DFT results

PtCo5Si3 (No. 38)
functional: r²SCAN
remark: doubtful
unit cell volume: 213.5 Å³
number of formula units Z: 2

CaSr2As2 (P-3m1)
functional: PBEsol
volume of the conventional unit cell (Z = 1): 149.7 Å³

Pd3Cu (P4/mmm)
functional: OFR2
cell volume V: 55.41 Å³
number of atoms in the cell: 4
volume per atom: 13.85 Å³

TlGaTe2 (thallium gallium ditelluride) (No. 140)
functional: r2SCANh
unit-cell volume (16 atoms): 507.2 Å³